Calculated properties

compound & symmetry & system & method & result \\
\hline
monoclinic PtP2S6 & C2 & - & r2SCAN+rVV10 & elastic constant (C11) 116 GPa; elastic constant (C12) 30.9 GPa; elastic constant (C13) 5.8 GPa; elastic constant (C22) 117 GPa; elastic constant (C23) 6.2 GPa; elastic constant (C33) 34.9 GPa \\
monoclinic tantalum triselenide & P2_1/m & Pt-for-Ta substitution (Pt_Ta) (site 2 of 2), sublattice concentration 1/8 & rVV10 & substitution energy 2.77 eV \\
orthorhombic K2PtS2 & Immm & - & DFT-LDA & computed smallest direct gap 1.720 eV \\
KGdP4O12 & P21/c & - & r2SCAN meta-GGA & mean spins with what they induce (Gd) 7 μB \\